According to r2SCAN, AlInN$_{2}$ (aluminum indium nitride) in P$\bar{4}$m2 (+3% axial strain in the [100] direction) has a lowest optical phonon at the zone centre (negative if imaginary) of 213.4 cm⁻¹, a mean electronic relative permittivity of 5.734 and a long-wavelength refractive index (mean over directions) of 2.395.
At the LDA level, La$_{2}$AsSe in P4/mmm shows a lowest optical phonon at the zone centre (negative if imaginary) of 78.07 cm⁻¹.
At the r2SCAN level, Mg8Cu2AlZn in P422 (+1% uniaxial strain along [001]) shows a lowest optical phonon at the zone centre (negative if imaginary) of 103.3 cm⁻¹.
According to PET-OMat-S (machine-learned potential), AlNiF$_{6}$ (aluminum nickel fluoride) in R$\bar{3}$ has a lowest optical phonon at the zone centre (negative if imaginary) of 138.0 cm⁻¹.
At the PBEsol level, Ti$_{4}$Si$_{3}$GeSe$_{4}$ in I$\bar{4}$2m (same cell size and shape as Ti$_{4}$Si$_{3}$GeTe$_{4}$) (remark: doubtful: differences from other cells or methods may come from unequal k-meshes, smearings or other settings) shows a lowest optical phonon at the zone centre (negative if imaginary) of 93.24 cm⁻¹.
According to HSE06, intermetallic MgLaYAl in F$\bar{4}$3m has a lowest optical phonon at the zone centre (negative if imaginary) of 141.1 cm⁻¹.
At the r2SCAN level, intermetallic AgSn$_{2}$ in Fm$\bar{3}$m (-0.8% biaxial strain parallel to (111)) shows a lowest optical phonon at the zone centre (negative if imaginary) of 75.73 cm⁻¹.
According to PBEsol, VTa$_{2}$B$_{2}$ (vanadium tantalum boride) in P4/mbm has a lowest optical phonon at the zone centre (negative if imaginary) of 135.1 cm⁻¹, a resistivity from phonons at 300 K (in the basal plane) of 9.909 μΩ cm, a resistivity from phonons at 300 K (along c) of 7.231 μΩ cm, an electron-phonon coupling constant λ of 0.159 and an electrons' mean free path at 300 K of 17.16 nm.
At the PBEsol level, AuInGeO$_{4}$ in I$\bar{4}$ shows a lowest optical phonon at the zone centre (negative if imaginary) of -54.75 cm⁻¹.
At the PET-MAD-S 1.6 (machine-learned potential) level, intermetallic HfZrZnIn in I4/mmm (pressurized to 5 GPa) shows a lowest optical phonon at the zone centre (negative if imaginary) of 94.77 cm⁻¹.
At the PBEsol level, L21 TiCo$_{2}$Al (under uniaxial strain of +2% in the [110] direction, other dimensions fixed) shows a lowest optical phonon at the zone centre (negative if imaginary) of 210.7 cm⁻¹.
At the PET-OMat-S (machine-learned potential) level, In$_{2}$GaAl$_{3}$P$_{6}$ (indium gallium aluminum phosphide) in P3m1 shows a lowest optical phonon at the zone centre (negative if imaginary) of 41.53 cm⁻¹, a mean lattice thermal conductivity at 300 K of 28.20 W/(m K), a lattice thermal conductivity across the c axis at 300 K of 35.30 W/(m K), a lattice thermal conductivity along the c axis at 300 K of 13.99 W/(m K) and a mean lattice thermal conductivity at 300 K with a single isotope of each element of 28.46 W/(m K).
At the PBEsol level, B1 ZnO (+1% axial strain in the [001] direction) shows a lowest optical phonon at the zone centre (negative if imaginary) of 198.8 cm⁻¹.
According to PBEsol, MgCdTeS in Pm has a lowest optical phonon at the zone centre (negative if imaginary) of 24.57 cm⁻¹.
At the PET-OMat-S (machine-learned potential) level, intermetallic NbRu$_{2}$ in Immm shows a lowest optical phonon at the zone centre (negative if imaginary) of 107.2 cm⁻¹.
According to HSE06, intermetallic Nb$_{2}$RuAl$_{3}$ in R$\bar{3}$m has a lowest optical phonon at the zone centre (negative if imaginary) of 80.87 cm⁻¹.